First-principles data

Formula & Space group & Method & Result \\
\hline
Cu2 S2 Sn1 Te1 & Imm2 & optB88-vdW & volume of the unit cell 284.7 Å³; number of atoms in the cell 12; volume per atom 23.73 Å³ \\
C2 Ge1 Ta1 & R3m & r²SCAN & volume of the unit cell (hexagonal axes, Z = 3) 158.4 Å³ \\
HfScIn & P4/nmm & rMS-RPBEl & volume of the unit cell 142.2 Å³; number of formula units Z 2; volume per atom 23.70 Å³ \\
ordered YSc$_2$In$_{0.5}$Ga$_{0.5}$C & I4/mmm & GGA-PBEsol & volume of the unit cell (20 atoms) 389.2 Å³; volume per atom 19.46 Å³ \\
ordered CdS$_{0.25}$Te$_{0.375}$Se$_{0.375}$ & P1 & SevenNet-l3i5 (machine-learned potential) & volume of the unit cell (16 atoms) 498.7 Å³; volume per atom 31.17 Å³ \\
2H-WTe$_2$ & P6$_3$/mmc & DFT-LDA & volume of the unit cell (6 atoms) 143.3 Å³ \\
Cr1 N5 Nb3 Ru1 & Imm2 & r²SCAN & volume of the unit cell 205.8 Å³; number of formula units Z 2; volume per atom 10.29 Å³ \\
BeB2O4 & Iba2 & r2SCAN+rVV10 & volume of the unit cell (28 atoms) 253.7 Å³ \\